Task: estimate the PET-OMAD-S (machine-learned potential) result for CaMgSn (space group Pnma).
Answer: lowest zone-center optical phonon frequency (negative if imaginary) 58.05 cm-1, direction-averaged CLTE at room temperature 18.83 ppm/K, Grüneisen constant γ at room temperature 1.508, isobaric heat capacity at room temperature 73.23 J/(mol K) and S(298.15 K) 109.41 J/(mol K)

Task: estimate the PBEsol+DMFT result for Al2 Co3 Ni1 Pt1 Ti3 (space group Cm) (uniaxially strained by -1.2% along [010]).
Answer: coefficient of the T-linear term in the electronic heat capacity 38.06 mJ/(mol K²)

Q: What does r²SCAN give for C2 Ta1 Ti1 (space group P4/mmm)?
A: The volume V at room temperature is 10.75 A^3/atom, the density at room temperature is 9.76 g/cm3, the static-lattice bulk modulus is 304 GPa, the bulk modulus B at 0 K is 298 GPa, the bulk modulus B at room temperature is 295 GPa and the isobaric heat capacity at room temperature is 72.8 J/(mol K).

Q: What does r²SCAN give for Co3 Y4 (space group P-3)?
A: The E_hull is 92 meV/atom, the cohesive energy per atom is 4.39 eV atom⁻¹, the N(EF) is 0.48 per eV per atom, the Sommerfeld parameter γ from the bare DOS at EF is 7.84 mJ/(mol K²) and the calculated density is 5.73 g/cm3.